Simulation summary

## AgScTeSe [No. 156]
r²SCAN+rVV10 results
net spin moment: 0.00 μ_B/atom

## RuFeCoGa [No. 129]
PBEsol results
net spin moment: 1.03 μ_B/atom

## Ba2BiNiO6 [No. 225]
r²SCAN+U results
net spin moment: 0.10 μ_B/atom

## Sr2Eu2SnF10 [No. 139]
r2SCAN results
net spin moment: 0.93 μ_B/atom

## NaMg3NbAs4 [P-43m]
r2SCAN results
net spin moment: 0.00 μ_B/atom

## Hf2Si, slab cut parallel to the (10-10) plane, ca. 12 Å thick, outermost hafnium exchanged for titanium
HSE06 results
net spin moment: 0.21 μ_B/atom

## CoNi2Zn [No. 99]
MVS results
net spin moment: 0.72 μ_B/atom

## Po3TeO8 [No. 206]
HSE06 results
net spin moment: 0.00 μ_B/atom

## LaPd3Sb2 [C2/m]
r2SCAN results
net spin moment: 0.00 μ_B/atom

## Pt2Co3Cu3 [No. 166], (2+2) SL
r2SCAN results
net spin moment: 0.80 μ_B/atom

## MgWPt6 [No. 123]
r2SCAN results
net spin moment: 0.00 μ_B/atom

## CdI2-type VI2, +3% [1-100] uniaxial strain, lateral dimensions fixed
LDA results
net spin moment: 1.00 μ_B/atom

## MnFe5B3 [No. 2]
r2SCAN results
net spin moment: 1.59 μ_B/atom

## Hf2TiRhIr2BiSb2 [No. 119]
r2SCAN results
net spin moment: 0.00 μ_B/atom

## Lu2PtB3C3Bi [R3]
r2SCAN results
net spin moment: 0.00 μ_B/atom

## Ni17O4(AsO6)2(AsO4)4 [P2/m]
r²SCAN+U results
net spin moment: 0.00 μ_B/atom